Q: What does HSE06 give for Rb2WCl4F2 in C2/m?
A: The computed minimum direct band gap is 1.86 eV.

Q: What does HISS+SOC give for the (110) surface plane of IrPtSi in F$\bar{4}$3m, cubic (6.0 Å film) (remark: doubtful: it includes the strain energy of another functional's geometry)?
A: The E$_{surf}$ is 2.4 J m-2.

Task: estimate the r²SCAN+rVV10 result for Rb4Dy3ScSe8 in R-3m.
Answer: valence-band separation E$_{v1}$ − E$_{v2}$ 0.00 eV

Task: estimate the PBEsol result for LaYSe$_4$ in C2/m, monoclinic.
Answer: formation energy per atom -1.6 eV/atom

Task: estimate the r²SCAN+rVV10 shifted to the HSE06 gap result for CsNa$_2$BSeS$_2$ in Pmmn, orthorhombic.
Answer: direct absorption onset at α = 1 μm⁻¹ 4.18 eV, computed offset of the absorption onset above the band gap 0.96 eV, direct absorption onset at α = 10 μm⁻¹ 4.25 eV, absorption coefficient at 589 nm from direct transitions 0.00 per μm and ideal solar cell efficiency for a 0.5 μm thick absorber with direct absorption only 0.5 %

Task: estimate the r²SCAN+rVV10 result for KAgMgS$_2$ in P2/c, monoclinic.
Answer: formation energy relative to the convex hull 34 meV atom⁻¹, cohesive energy 3.54 eV/atom and mass per unit volume 3.19 g/cm³

Task: estimate the PBEsol result for SrZn$_2$O$_3$ in Immm, orthorhombic.
Answer: total (electronic + ionic) dielectric constant 26

When K2B6O10 (phase not stated) is measured, the formation enthalpy is -1107.4 kcal/mol, or -2.6679 eV/atom (polycrystal, 298 K, solution calorimetry).
Q: What does PET-MAD (a learned potential that was trained on r²SCAN), at its own relaxed structure and not DFT's give for KB3O5 in P21/c?
A: The formation energy per atom is -2.6 eV/atom.

Task: estimate the PBEsol result for the (110) surface plane of MoRu$_2$Al in P4/mmm, tetragonal (4.2 Å film).
Answer: density of electronic states g(E) within roughly 0.2 eV on either side of the Fermi level 0.740 states/eV per atom

Q: What does r²SCAN+rVV10 give for K$_2$LaPaSe$_4$ in P2/m, monoclinic?
A: The formation energy per atom is -1.8 eV/atom.

Q: What does r²SCAN + SOC give for electrons in SrGaSbO in P63mc?
A: The (S²σ/τ)_max at T = 300 K is 23 ×10¹⁰ W/(m K² s), the (S²σ/τ)_max at T = 600 K is 65 ×10¹⁰ W/(m K² s) and the (S²σ/τ)_max at T = 900 K is 110 ×10¹⁰ W/(m K² s).

Task: estimate the r²SCAN+rVV10 result for C$_{15}$H$_{11}$F$_3$N$_2$O$_2$Pd in Cc, monoclinic.
Answer: minimum H–C interatomic distance 1.08 Å, minimum N–C interatomic distance 1.15 Å, minimum C–O interatomic distance 1.23 Å, minimum C–F interatomic distance 1.34 Å, nearest-neighbour spacing d(C–C) 1.39 Å and minimum Pd–C interatomic distance 1.96 Å